First-principles data

PuIrH3 (space group #2); DFT (r2SCAN); magnetisation μ0M 1.07 T
Ca2ScRh4Sb3 (space group #115); DFT (r2SCAN); electric field gradient Vzz at Ca 0.98 ×10²¹ V/m²; EFG asymmetry (Ca) 0.37; magnitude of e²qQ/h at the Ca site 0.965 MHz; highest nuclear quadrupole resonance frequency of calcium 0.204 MHz; electric field gradient Vzz at Sc 2.32 ×10²¹ V/m²; EFG asymmetry (Sc) 0.00
Ti4O3F9 (space group #5); r2SCAN+U; atomic volume 13.6 Å³ per atom
Ga8TeSe6S (space group #156), neutral V_{Se} (site 5 of 6), 48-atom cell, from the pure elements; r2SCAN+D3(BJ); E_form 3.28 eV
RbSeBr3 (space group #1); hybrid DFT (HSE06); theoretical smallest direct gap 2.74 eV; theoretical band-gap energy (incl. SOC) 2.66 eV
BaSnSeS (space group #186); r2SCAN+rVV10 (remark: without LO-TO splitting); highest phonon wavenumber at q = 0 (without LO–TO splitting) 334 cm^-1
Ni3CuZn4 (space group I4/mmm); DFT (r2SCAN); net spin moment 0.00 Bohr magnetons per atom
ErHCl (space group #166); r2SCAN+rVV10; C11 108 GPa; C12 45.0 GPa; C13 12.7 GPa; C33 42.8 GPa; C14 6.1 GPa